{"formula": "AlRuO3", "sg": "P2/c", "xc": "DFT (r2SCAN)", "unit cell volume [Å³]": 757.6, "number of formula units Z": 16, "volume per atom [Å³]": 9.470}
{"formula": "TiAg4Al", "sg": "Cmmm", "xc": "r2SCAN+SOC", "unit cell volume (12 atoms) [Å³]": 197.9, "volume per atom [Å³]": 16.49}
{"formula": "YFeF5", "sg": "C2/c", "xc": "r2SCAN+U", "unit cell volume (Z = 4) [Å³]": 420.8}
{"formula": "B2 PdAl", "sg": "Pm-3m", "xc": "PET-OMAD-S (machine-learned potential)", "unit cell volume (2 atoms) [Å³]": 28.15}
{"formula": "Li3Tl2", "sg": "I4/mmm", "xc": "DFT (r2SCAN)", "unit cell volume (Z = 2) [Å³]": 196.1}
{"formula": "Ca2ZnY", "sg": "P4mm", "xc": "mBEEF", "unit cell volume (Z = 1) [Å³]": 128.2}
{"formula": "ThMn2B2", "sg": "I4/mmm", "xc": "DFT (r2SCAN)", "unit cell volume (Z = 2) [Å³]": 136.4}
{"formula": "Hf2Se3", "sg": "C2/c", "xc": "DFT (PBEsol)", "unit cell volume (20 atoms) [Å³]": 431.0}